compound  symmetry  functional  photon energy at which the direct absorption coefficient reaches 1 μm⁻¹ [eV]  theoretical absorption onset energy minus bandgap [eV]  photon energy at which the direct absorption coefficient reaches 10 μm⁻¹ [eV]  absorption coefficient at 589 nm from direct transitions [per μm]  η_max of an ideal 0.5 μm thick solar cell (direct transitions only) [%]
BSeF  P3m1  r²SCAN+rVV10 shifted to the HSE06 gap  5.08  1.03  5.15  0.00  0.0